Computed values

monoclinic C18H18O (space group P2_1, #4); r2SCAN+rVV10 shifted to the HSE06 gap; n(0): 1.78; clamped-ion dielectric permittivity ε(∞): 3.16; real part of the complex refractive index at 589 nm: 1.83; static electronic birefringence: 0.062; refractive-index anisotropy at 589 nm: 0.081; reciprocal dispersive power: 18
rhombohedral IrTe6Cl3 (space group R-3c, #167); r2SCAN shifted to the HSE06 gap+SOC; n(0): 3.18; clamped-ion dielectric permittivity ε(∞): 10.1; real part of the complex refractive index at 589 nm: 4.10; static electronic birefringence: 0.276; refractive-index anisotropy at 589 nm: 0.630; absorption threshold for vertical transitions at α = 1 μm⁻¹: 1.77 eV
monoclinic BaIr4Se8 (space group C2/m, #12); r2SCAN shifted to the HSE06 gap; n(0): 3.56; clamped-ion dielectric permittivity ε(∞): 12.7; real part of the complex refractive index at 589 nm: 4.46; static electronic birefringence: 0.125; refractive-index anisotropy at 589 nm: 0.568; absorption threshold for vertical transitions at α = 1 μm⁻¹: 1.73 eV
tetragonal Ta9O21(AsO4) (space group I-4, #82); r2SCAN shifted to the HSE06 gap; n(0): 2.05; clamped-ion dielectric permittivity ε(∞): 4.20; real part of the complex refractive index at 589 nm: 2.10; static electronic birefringence: 0.049; refractive-index anisotropy at 589 nm: 0.053; reciprocal dispersive power: 28
tetragonal Ca2Ti2O5Br2 (space group I4/mmm, #139); r2SCAN+rVV10 shifted to the HSE06 gap; n(0): 2.02; clamped-ion dielectric permittivity ε(∞): 4.10; real part of the complex refractive index at 589 nm: 2.09; static electronic birefringence: 0.041; refractive-index anisotropy at 589 nm: 0.052; reciprocal dispersive power: 22
cubic RuTeSe (space group P2_13, #198); r2SCAN shifted to the HSE06 gap; n(0): 3.84; clamped-ion dielectric permittivity ε(∞): 14.8; real part of the complex refractive index at 589 nm: 4.75; absorption threshold for vertical transitions at α = 1 μm⁻¹: 1.78 eV; computed absorption onset energy minus bandgap: 0.58 eV; absorption threshold for vertical transitions at α = 10 μm⁻¹: 2.31 eV
monoclinic C7H10F6O4 (space group C2/c, #15); r2SCAN+rVV10 shifted to the HSE06 gap; n(0): 1.47; clamped-ion dielectric permittivity ε(∞): 2.17; real part of the complex refractive index at 589 nm: 1.48; static electronic birefringence: 0.016; refractive-index anisotropy at 589 nm: 0.017; reciprocal dispersive power: 97
monoclinic C6H4Br2O2S (space group Cc, #9); r2SCAN+rVV10 shifted to the HSE06 gap; n(0): 1.85; clamped-ion dielectric permittivity ε(∞): 3.41; real part of the complex refractive index at 589 nm: 1.90; static electronic birefringence: 0.121; refractive-index anisotropy at 589 nm: 0.138; reciprocal dispersive power: 22